DFT-HSE06 gives As2GaKO7 in P-1, triclinic an electronic contribution to the dielectric constant of 2.82, an optical index n of 1.68, an optical birefringence of 0.039, a reflectivity below the band gap of 0.064 and an α_el of 13.7 Å³ per formula unit.
DFT-r2SCAN gives B5Ir3Ta2 in Imm2, orthorhombic an optical absorption per unit volume of a small spherical particle in water between 400 and 700 nm of 11 μm²/μm³ and an optical absorption per unit volume of a small spherical particle in water between 700 and 1350 nm of 4.4 μm²/μm³.